Simulation summary

formula	symmetry	system	method	result
InGaZnO4	P2/m	vacancy–Al defect pair (Vac_Zn–Al_Zn), ordered alloy	r2SCAN	metastable transition level above valence band (+1/0) -0.33 eV; metastable transition level above valence band (0/-1) 0.12 eV
beta-Si3N4	P63/m	Si on N's site next to Si on N's site	r2SCAN	metastable transition level above valence band (+2/+1) 0.71 eV; metastable transition level above valence band (+1/0) 0.34 eV; metastable transition level above valence band (0/-1) 4.69 eV; metastable transition level above valence band (-1/-2) 3.94 eV